Q: What does revPBE+D3(BJ) give for AlInO3 (R3c)?
A: The cell volume V (hexagonal axes) is 307.4 Å³ and the number of formula units Z is 6.

Task: estimate the r2SCAN result for Br5ClHfRb2 (I4mm) (remark: doubtful: two programs disagree under PBEsol).
Answer: cell volume (Z = 2) 603.7 Å³

Task: estimate the PBEsol result for In5N2P2Sb (R3m).
Answer: cell volume (hexagonal axes) 678.9 Å³ and number of atoms in the cell 30

Q: What does PBEsol+D3(BJ) give for I2Mg2Se (P-3m1)?
A: The unit cell volume (5 atoms) is 130.9 Å³ and the volume per atom is 26.18 Å³.

Task: estimate the SCAN+rVV10 result for BW2 (I4/mcm).
Answer: volume of the unit cell 144.9 Å³, number of formula units Z 4 and volume per atom 12.07 Å³

Task: estimate the r2SCAN result for Cd2S2Te3Zn3 (Cm).
Answer: volume of the conventional unit cell 541.1 Å³ and number of formula units Z 2

Task: estimate the rev-vdW-DF2 result for Cl9K2Ta3 (C2/m).
Answer: unit cell volume 1399 Å³ and number of atoms in the cell 56

Task: estimate the HSE06+D3(BJ) result for C10H16N2O3S4 (C2/c).
Answer: unit cell volume (140 atoms) 1454 Å³

Task: estimate the PBEsol result for GaN2Sc (P4/mmm).
Answer: conventional cell volume 41.72 Å³, number of atoms in the cell 4 and volume per atom 10.43 Å³

Task: estimate the r2SCAN result for Ca5Ge4 (C2/m).
Answer: unit-cell volume (Z = 2) 462.2 Å³

Task: estimate the PET-OMat-S (machine-learned potential) result for TiV15 (Pm-3m).
Answer: unit cell volume (Z = 1) 218.3 Å³

Task: estimate the r2SCAN result for Ac3Ga5SiO14 (P3).
Answer: volume of the unit cell 308.7 Å³ and number of atoms in the cell 23

Task: estimate the PBE result for O3RuV (R3c) (remark: not the ground state).
Answer: unit cell volume (hexagonal axes, Z = 6) 302.4 Å³

Task: estimate the PET-OMat-S (machine-learned potential) result for Co3Ni3Zr2 (Pmmm).
Answer: unit-cell volume (8 atoms) 104.1 Å³

Q: What does PET-OMat-S (machine-learned potential) give for Lu3O (P63/mcm)?
A: The volume of the unit cell is 173.7 Å³ and the number of formula units Z is 2.

Task: estimate the r2SCAN result for BBiLa3 (Pm-3m).
Answer: unit cell volume (5 atoms) 152.3 Å³